Computed values

Task: estimate the r2SCAN+SOC result for Pt₂NiGe [#69] (remark: The undoped crystal's own electrons and holes change the coefficient by 10 μV/K or more up to 10²¹ per cm³ at 300 K, up to 10²¹ at 600 K and up to 10²¹ at 900 K, and the second set's often at heavier doping and lower temperature too. Those values, of which some even have their sign reversed, hang on the overlap, and on giving electrons and holes the same relaxation time. HSE06 gives these bands no gap).
Answer: conductivity-to-relaxation-time ratio (undoped, a direction, 300 K) 34 ×10¹⁸ per Ω m s, conductivity-to-relaxation-time ratio (undoped, a direction, 600 K) 47 ×10¹⁸ per Ω m s, conductivity-to-relaxation-time ratio (undoped, a direction, 900 K) 63 ×10¹⁸ per Ω m s, ratio of b-axis electrical conductivity to relaxation time at 300 K without doping 44 ×10¹⁸ per Ω m s, ratio of b-axis electrical conductivity to relaxation time at 600 K without doping 56 ×10¹⁸ per Ω m s and ratio of b-axis electrical conductivity to relaxation time at 900 K without doping 70 ×10¹⁸ per Ω m s

Q: What does HSE06+SOC give for Tl₂PbZrSe₄ [#15]?
A: The intrinsic electrical conductivity divided by the relaxation time at 600 K is 0.00088 ×10¹⁸ per Ω m s and the intrinsic electrical conductivity divided by the relaxation time at 900 K is 0.022 ×10¹⁸ per Ω m s.

Q: What does r2SCAN+SOC give for AgAsO3 [C2/m] (remark: The undoped crystal's own electrons and holes change the coefficient by 10 μV/K or more up to 10¹⁹ per cm³ at 900 K, and the second set's often at heavier doping and lower temperature too. Those values, of which some even have their sign reversed, hang on the gap, and on giving electrons and holes the same relaxation time. r2SCAN usually makes a gap too narrow. HSE06 gives these bands a gap of 1.97 eV)?
A: The intrinsic electrical conductivity divided by the relaxation time at 600 K is 0.0023 ×10¹⁸ per Ω m s and the intrinsic electrical conductivity divided by the relaxation time at 900 K is 0.061 ×10¹⁸ per Ω m s.

Q: What does r2SCAN+SOC give for AgMg₂GaTe₄ [#121]?
A: The conductivity-to-relaxation-time ratio (undoped, a direction, 900 K) is 0.00037 ×10¹⁸ per Ω m s and the c-axis electrical conductivity per relaxation time σ/τ of the undoped material at 900 K is 0.00029 ×10¹⁸ per Ω m s.

Task: estimate the r2SCAN+SOC result for Zr3Pd4Bi2Sb2 [I-42m] (remark: The undoped crystal's own electrons and holes change the coefficient by 10 μV/K or more up to 10¹⁸ per cm³ at 600 K and up to 10¹⁹ at 900 K, and the second set's often at heavier doping and lower temperature too. Those values, of which some even have their sign reversed, hang on the gap, and on giving electrons and holes the same relaxation time. HSE06 gives these bands a gap of 0.78 eV).
Answer: intrinsic electrical conductivity divided by the relaxation time at 600 K 0.012 ×10¹⁸ per Ω m s and intrinsic electrical conductivity divided by the relaxation time at 900 K 0.22 ×10¹⁸ per Ω m s

Task: estimate the HSE06+SOC result for Ca2Zn2P3 [C2/m].
Answer: undoped electrical conductivity over relaxation time along the best-conducting direction at 600 K 0.0017 ×10¹⁸ per Ω m s, undoped electrical conductivity over relaxation time along the best-conducting direction at 900 K 0.062 ×10¹⁸ per Ω m s, intrinsic conductivity per relaxation time σ/τ at 600 K along the second most conductive axis 0.00045 ×10¹⁸ per Ω m s, intrinsic conductivity per relaxation time σ/τ at 900 K along the second most conductive axis 0.017 ×10¹⁸ per Ω m s, undoped σ/τ along the least conducting axis at 600 K 0.00016 ×10¹⁸ per Ω m s and undoped σ/τ along the least conducting axis at 900 K 0.0054 ×10¹⁸ per Ω m s

Task: estimate the r2SCAN+SOC result for BaSr₂Te₃ [#164].
Answer: intrinsic electrical conductivity divided by the relaxation time at 900 K 0.00016 ×10¹⁸ per Ω m s

Task: estimate the r2SCAN+SOC result for Rb₂PdC₂ [#164].
Answer: conductivity-to-relaxation-time ratio (undoped, a direction, 900 K) 0.00035 ×10¹⁸ per Ω m s and c-axis electrical conductivity per relaxation time σ/τ of the undoped material at 900 K 0.0028 ×10¹⁸ per Ω m s

Task: estimate the HSE06+SOC result for Ag₂CdSiTe₃Se [#8].
Answer: intrinsic electrical conductivity divided by the relaxation time at 600 K 0.00016 ×10¹⁸ per Ω m s and intrinsic electrical conductivity divided by the relaxation time at 900 K 0.0086 ×10¹⁸ per Ω m s

Q: What does r2SCAN+SOC give for Ag₈Te₃Se [#1] (remark: The undoped crystal's own electrons and holes change the coefficient by 10 μV/K or more up to 10¹⁹ per cm³ at 600 K and up to 10²⁰ at 900 K, and the second set's often at heavier doping and lower temperature too. Those values, of which some even have their sign reversed, hang on the gap, and on giving electrons and holes the same relaxation time. r2SCAN usually makes a gap too narrow. HSE06 gives these bands a gap of 0.56 eV)?
A: The undoped electrical conductivity over relaxation time along the best-conducting direction at 300 K is 0.0098 ×10¹⁸ per Ω m s, the undoped electrical conductivity over relaxation time along the best-conducting direction at 600 K is 0.45 ×10¹⁸ per Ω m s, the undoped electrical conductivity over relaxation time along the best-conducting direction at 900 K is 1.8 ×10¹⁸ per Ω m s, the intrinsic conductivity per relaxation time σ/τ at 300 K along the second most conductive axis is 0.0059 ×10¹⁸ per Ω m s, the intrinsic conductivity per relaxation time σ/τ at 600 K along the second most conductive axis is 0.30 ×10¹⁸ per Ω m s and the intrinsic conductivity per relaxation time σ/τ at 900 K along the second most conductive axis is 1.3 ×10¹⁸ per Ω m s.

Task: estimate the r2SCAN+SOC result for TaFeP [#62] (remark: The undoped crystal's own electrons and holes change the coefficient by 10 μV/K or more up to 10²¹ per cm³ at 300 K, up to 10²¹ at 600 K and up to 10²¹ at 900 K, and the second set's often at heavier doping and lower temperature too. Those values, of which some even have their sign reversed, hang on the overlap, and on giving electrons and holes the same relaxation time. r2SCAN can close a real gap. HSE06 gives these bands no gap).
Answer: c-axis electrical conductivity per relaxation time σ/τ of the undoped material at 300 K 62 ×10¹⁸ per Ω m s, c-axis electrical conductivity per relaxation time σ/τ of the undoped material at 600 K 61 ×10¹⁸ per Ω m s and c-axis electrical conductivity per relaxation time σ/τ of the undoped material at 900 K 61 ×10¹⁸ per Ω m s

Task: estimate the HSE06+SOC result for GeSiSe₃ [#12].
Answer: intrinsic electrical conductivity divided by the relaxation time at 900 K 0.00060 ×10¹⁸ per Ω m s